{"compound": "ZrPtP", "space_group": "P-6m2", "method": "r²SCAN", "per-atom electron population of the occupied Zr(4d) states": 3.1, "E_F-referenced center of mass of the occupied Zr 4d partial DOS [eV]": -2.87, "per-atom electron population of the occupied Pt(5d) states": 8.7, "E_F-referenced center of mass of the occupied Pt 5d partial DOS [eV]": -4.75, "per-atom electron population of the occupied P(3p) states": 3.8, "E_F-referenced center of mass of the occupied P 3p partial DOS [eV]": -5.03}
{"compound": "La2CoInSn", "space_group": "P4/mmm", "method": "r²SCAN", "per-atom electron population of the occupied In(5s) states": 1.2, "E_F-referenced center of mass of the occupied In 5s partial DOS [eV]": -5.58, "per-atom electron population of the occupied In(5p) states": 1.9, "E_F-referenced center of mass of the occupied In 5p partial DOS [eV]": -2.16, "per-atom electron population of the occupied Sn(5s) states": 1.5, "E_F-referenced center of mass of the occupied Sn 5s partial DOS [eV]": -6.71}
{"compound": "(NH4)2PO2NH2S", "space_group": "P-1", "method": "r²SCAN+rVV10", "per-atom electron population of the occupied P(3p) states": 1.3, "barycentre of the filled part of the P 3p band referenced to the valence band edge E_v [eV]": -5.33, "per-atom electron population of the occupied O(2p) states": 5.0, "barycentre of the filled part of the O 2p band referenced to the valence band edge E_v [eV]": -3.17, "per-atom electron population of the occupied N(2p) states": 4.3, "barycentre of the filled part of the N 2p band referenced to the valence band edge E_v [eV]": -6.87}
{"compound": "Nb12PtZn3", "space_group": "Pmmm", "method": "r²SCAN", "per-atom electron population of the occupied Nb(4d) states": 4.4, "E_F-referenced center of mass of the occupied Nb 4d partial DOS [eV]": -1.98, "per-atom electron population of the occupied Pt(5d) states": 8.7, "E_F-referenced center of mass of the occupied Pt 5d partial DOS [eV]": -4.52, "per-atom electron population of the occupied Zn(3d) states": 9.9, "E_F-referenced center of mass of the occupied Zn 3d partial DOS [eV]": -7.11}
{"compound": "Tl2TeI4Cl2", "space_group": "C2/m", "method": "r²SCAN+rVV10", "per-atom electron population of the occupied Tl(6s) states": 2.0, "barycentre of the filled part of the Tl 6s band referenced to the valence band edge E_v [eV]": -4.10, "per-atom electron population of the occupied Tl(6p) states": 0.8, "per-atom electron population of the occupied Te(5s) states": 2.0, "barycentre of the filled part of the Te 5s band referenced to the valence band edge E_v [eV]": -11.01, "per-atom electron population of the occupied Te(5p) states": 3.0}
{"compound": "SnIrSe4", "space_group": "C2/m", "method": "r²SCAN+rVV10", "per-atom electron population of the occupied Sn(5s) states": 1.4, "E_F-referenced center of mass of the occupied Sn 5s partial DOS [eV]": -7.20, "per-atom electron population of the occupied Sn(5p) states": 2.0, "per-atom electron population of the occupied Ir(5d) states": 7.6, "E_F-referenced center of mass of the occupied Ir 5d partial DOS [eV]": -2.63, "per-atom electron population of the occupied Se(4p) states": 4.3}
{"compound": "K2TcBr5Cl", "space_group": "I4mm", "method": "r²SCAN+rVV10", "per-atom electron population of the occupied Cl(3p) states": 5.5, "barycentre of the filled part of the Cl 3p band referenced to the valence band edge E_v [eV]": -2.23}
{"compound": "Cr3Pd12Al", "space_group": "P4/mmm", "method": "r²SCAN", "per-atom electron population of the occupied Cr(3d) states": 4.8, "E_F-referenced center of mass of the occupied Cr 3d partial DOS [eV]": -1.83, "per-atom electron population of the occupied Pd(4d) states": 9.3, "E_F-referenced center of mass of the occupied Pd 4d partial DOS [eV]": -2.83, "per-atom electron population of the occupied Al(3p) states": 1.9, "E_F-referenced center of mass of the occupied Al 3p partial DOS [eV]": -4.01}
{"compound": "jarosite-type NaV3(SO4)2(OH)6", "method": "r²SCAN+U", "per-atom electron population of the occupied O(2p) states": 5.0, "barycentre of the filled part of the O 2p band referenced to the valence band edge E_v [eV]": -4.72}
{"compound": "C10H12N2O10Zn2", "space_group": "P2_1/c", "method": "r²SCAN+rVV10", "per-atom electron population of the occupied N(2p) states": 3.6, "barycentre of the filled part of the N 2p band referenced to the valence band edge E_v [eV]": -4.69, "per-atom electron population of the occupied H(1s) states": 0.6, "barycentre of the filled part of the H 1s band referenced to the valence band edge E_v [eV]": -5.84, "per-atom electron population of the occupied Zn(3d) states": 10, "barycentre of the filled part of the Zn 3d band referenced to the valence band edge E_v [eV]": -3.91}
{"compound": "Sc2PdGa8", "space_group": "P4/mmm", "method": "r²SCAN", "per-atom electron population of the occupied Sc(3d) states": 2.1, "E_F-referenced center of mass of the occupied Sc 3d partial DOS [eV]": -2.42, "per-atom electron population of the occupied Pd(4d) states": 9.2, "E_F-referenced center of mass of the occupied Pd 4d partial DOS [eV]": -4.62, "per-atom electron population of the occupied Ga(4s) states": 1.1, "E_F-referenced center of mass of the occupied Ga 4s partial DOS [eV]": -6.66}
{"compound": "Rb2BiSbO4", "space_group": "C2", "method": "r²SCAN", "per-atom electron population of the occupied Rb(4p) states": 6.0, "barycentre of the filled part of the Rb 4p band referenced to the valence band edge E_v [eV]": -10.17, "per-atom electron population of the occupied Bi(6s) states": 1.6, "barycentre of the filled part of the Bi 6s band referenced to the valence band edge E_v [eV]": -8.87, "per-atom electron population of the occupied Bi(6p) states": 1.6, "barycentre of the filled part of the Bi 6p band referenced to the valence band edge E_v [eV]": -3.29}
{"compound": "TlCoUS3", "space_group": "Cmcm", "method": "r²SCAN", "per-atom electron population of the occupied U(5f) states": 3.0, "E_F-referenced center of mass of the occupied U 5f partial DOS [eV]": -1.03, "per-atom electron population of the occupied S(3p) states": 4.5, "E_F-referenced center of mass of the occupied S 3p partial DOS [eV]": -3.85}
{"compound": "Na3BP2", "space_group": "P2_1/c", "method": "r²SCAN", "per-atom electron population of the occupied B(2p) states": 2.5, "per-atom electron population of the occupied P(3p) states": 4.2, "barycentre of the filled part of the P 3p band referenced to the valence band edge E_v [eV]": -1.89}
{"compound": "TaWMoMn", "space_group": "F-43m", "method": "r²SCAN", "per-atom electron population of the occupied Ta(5d) states": 3.9, "E_F-referenced center of mass of the occupied Ta 5d partial DOS [eV]": -2.89, "per-atom electron population of the occupied W(5d) states": 4.8, "E_F-referenced center of mass of the occupied W 5d partial DOS [eV]": -3.06, "per-atom electron population of the occupied Mo(4d) states": 5.4, "E_F-referenced center of mass of the occupied Mo 4d partial DOS [eV]": -2.86}
{"compound": "Pd2Au3Bi4", "space_group": "C2/m", "method": "r²SCAN", "per-atom electron population of the occupied Pd(4d) states": 9.4, "E_F-referenced center of mass of the occupied Pd 4d partial DOS [eV]": -3.12, "per-atom electron population of the occupied Au(5d) states": 9.7, "E_F-referenced center of mass of the occupied Au 5d partial DOS [eV]": -4.34, "per-atom electron population of the occupied Bi(6s) states": 1.9, "E_F-referenced center of mass of the occupied Bi 6s partial DOS [eV]": -10.95}
{"compound": "Lu2GeO5", "space_group": "Pnma", "method": "r²SCAN", "per-atom electron population of the occupied Lu(5d) states": 1.1, "barycentre of the filled part of the Lu 5d band referenced to the valence band edge E_v [eV]": -2.76, "per-atom electron population of the occupied Lu(4f) states": 14, "barycentre of the filled part of the Lu 4f band referenced to the valence band edge E_v [eV]": -1.76, "per-atom electron population of the occupied Ge(4s) states": 0.6, "barycentre of the filled part of the Ge 4s band referenced to the valence band edge E_v [eV]": -7.28}
{"compound": "Y6Si2BiSe3", "space_group": "C2/m", "method": "r²SCAN+rVV10", "per-atom electron population of the occupied Bi(6p) states": 3.8, "E_F-referenced center of mass of the occupied Bi 6p partial DOS [eV]": -2.56, "per-atom electron population of the occupied Se(4p) states": 4.7, "E_F-referenced center of mass of the occupied Se 4p partial DOS [eV]": -4.48}
{"compound": "Cr2GeC MAX phase", "method": "r²SCAN", "per-atom electron population of the occupied Cr(3d) states": 5.0, "E_F-referenced center of mass of the occupied Cr 3d partial DOS [eV]": -2.75, "per-atom electron population of the occupied Ge(4s) states": 1.4, "E_F-referenced center of mass of the occupied Ge 4s partial DOS [eV]": -8.96, "per-atom electron population of the occupied Ge(4p) states": 2.8, "E_F-referenced center of mass of the occupied Ge 4p partial DOS [eV]": -3.69}
{"compound": "BaFeAgP", "space_group": "P4/nmm", "method": "r²SCAN", "per-atom electron population of the occupied P(3p) states": 4.3, "E_F-referenced center of mass of the occupied P 3p partial DOS [eV]": -3.92}
{"compound": "Rb3AcBi2S6", "space_group": "C2/m", "method": "r²SCAN+rVV10", "per-atom electron population of the occupied Rb(4p) states": 6.0, "barycentre of the filled part of the Rb 4p band referenced to the valence band edge E_v [eV]": -10.20, "per-atom electron population of the occupied Bi(6s) states": 2.0, "barycentre of the filled part of the Bi 6s band referenced to the valence band edge E_v [eV]": -9.32, "per-atom electron population of the occupied Bi(6p) states": 2.1, "per-atom electron population of the occupied Ac(6d) states": 1.8}
{"compound": "Y3Zn4Al7", "space_group": "C2/m", "method": "r²SCAN", "per-atom electron population of the occupied Y(4d) states": 2.5, "E_F-referenced center of mass of the occupied Y 4d partial DOS [eV]": -2.20, "per-atom electron population of the occupied Zn(3d) states": 9.9, "E_F-referenced center of mass of the occupied Zn 3d partial DOS [eV]": -7.83, "per-atom electron population of the occupied Al(3p) states": 2.5, "E_F-referenced center of mass of the occupied Al 3p partial DOS [eV]": -3.28}
{"compound": "TmMoO4Br", "space_group": "P-1", "method": "r²SCAN", "per-atom electron population of the occupied Tm(5d) states": 1.2, "barycentre of the filled part of the Tm 5d band referenced to the valence band edge E_v [eV]": -3.92, "per-atom electron population of the occupied Mo(4d) states": 3.4, "barycentre of the filled part of the Mo 4d band referenced to the valence band edge E_v [eV]": -5.42, "per-atom electron population of the occupied O(2p) states": 4.7, "barycentre of the filled part of the O 2p band referenced to the valence band edge E_v [eV]": -3.76}
{"compound": "Tl2CdGeTe4", "space_group": "I-42m", "method": "r²SCAN+rVV10", "per-atom electron population of the occupied Tl(6s) states": 1.9, "barycentre of the filled part of the Tl 6s band referenced to the valence band edge E_v [eV]": -4.96, "per-atom electron population of the occupied Tl(6p) states": 1.2, "per-atom electron population of the occupied Cd(4d) states": 10, "barycentre of the filled part of the Cd 4d band referenced to the valence band edge E_v [eV]": -8.67, "per-atom electron population of the occupied Ge(4s) states": 1.4}
{"compound": "MnV3Sb2(PO4)6", "space_group": "P1", "method": "r²SCAN+U", "per-atom electron population of the occupied Sb(5p) states": 1.3, "barycentre of the filled part of the Sb 5p band referenced to the valence band edge E_v [eV]": -5.67, "per-atom electron population of the occupied P(3p) states": 1.1, "barycentre of the filled part of the P 3p band referenced to the valence band edge E_v [eV]": -6.65, "per-atom electron population of the occupied O(2p) states": 5.0, "barycentre of the filled part of the O 2p band referenced to the valence band edge E_v [eV]": -4.59}
{"compound": "K2LiCrH6", "space_group": "P-3m1", "method": "r²SCAN", "per-atom electron population of the occupied K(3p) states": 6.0, "barycentre of the filled part of the K 3p band referenced to the valence band edge E_v [eV]": -12.76, "per-atom electron population of the occupied Cr(3d) states": 4.9, "barycentre of the filled part of the Cr 3d band referenced to the valence band edge E_v [eV]": -0.68, "per-atom electron population of the occupied H(1s) states": 1.4, "barycentre of the filled part of the H 1s band referenced to the valence band edge E_v [eV]": -1.64}
{"compound": "MgCuAu6", "space_group": "P4/mmm", "method": "r²SCAN", "per-atom electron population of the occupied Cu(3d) states": 9.8, "E_F-referenced center of mass of the occupied Cu 3d partial DOS [eV]": -2.29, "per-atom electron population of the occupied Au(5d) states": 9.8, "E_F-referenced center of mass of the occupied Au 5d partial DOS [eV]": -4.78}
{"compound": "Ca3GdSb3", "space_group": "Cc", "method": "r²SCAN+rVV10", "per-atom electron population of the occupied Gd(5d) states": 2.0, "per-atom electron population of the occupied Gd(4f) states": 7.1, "barycentre of the filled part of the Gd 4f band referenced to the valence band edge E_v [eV]": -5.80, "per-atom electron population of the occupied Sb(5s) states": 1.7, "barycentre of the filled part of the Sb 5s band referenced to the valence band edge E_v [eV]": -8.85, "per-atom electron population of the occupied Sb(5p) states": 4.6}
{"compound": "Na2Si2O5", "space_group": "Pbcn", "method": "r²SCAN", "per-atom electron population of the occupied Si(3p) states": 0.9, "barycentre of the filled part of the Si 3p band referenced to the valence band edge E_v [eV]": -4.39, "per-atom electron population of the occupied O(2p) states": 5.2, "barycentre of the filled part of the O 2p band referenced to the valence band edge E_v [eV]": -2.38}
{"compound": "C8H8N2OS", "space_group": "P-1", "method": "r²SCAN+rVV10", "per-atom electron population of the occupied C(2p) states": 2.6, "barycentre of the filled part of the C 2p band referenced to the valence band edge E_v [eV]": -5.77, "per-atom electron population of the occupied H(1s) states": 0.6, "barycentre of the filled part of the H 1s band referenced to the valence band edge E_v [eV]": -6.59, "per-atom electron population of the occupied O(2p) states": 4.2, "barycentre of the filled part of the O 2p band referenced to the valence band edge E_v [eV]": -5.42}
{"compound": "Sc8RhGa3", "space_group": "P63mc", "method": "r²SCAN", "per-atom electron population of the occupied Sc(3d) states": 1.8, "E_F-referenced center of mass of the occupied Sc 3d partial DOS [eV]": -1.52, "per-atom electron population of the occupied Rh(4d) states": 8.3, "E_F-referenced center of mass of the occupied Rh 4d partial DOS [eV]": -2.95, "per-atom electron population of the occupied Ga(4s) states": 1.3, "E_F-referenced center of mass of the occupied Ga 4s partial DOS [eV]": -6.53}
{"compound": "Sc2Mg2Ni3", "space_group": "R-3m", "method": "r²SCAN", "per-atom electron population of the occupied Sc(3d) states": 2.1, "E_F-referenced center of mass of the occupied Sc 3d partial DOS [eV]": -1.93, "per-atom electron population of the occupied Ni(3d) states": 9.0, "E_F-referenced center of mass of the occupied Ni 3d partial DOS [eV]": -1.84}